Calculated properties

- Pb3SnCs4I12 [No. 229]: optB88-vdW cell volume (Z = 2) 2073 Å³
- Ca2SeSO6 [No. 31]: PET-OMat-S+D3(BJ) (machine-learned potential) cell volume V (20 atoms) 283.8 Å³, volume per atom 14.19 Å³
- InV2C [No. 194]: r²SCAN+rVV10 unit cell volume (8 atoms) 105.2 Å³
- SbBi3 [No. 229]: MACE-MPA-0 (machine-learned potential) volume of the unit cell 270.6 Å³, number of atoms in the cell 8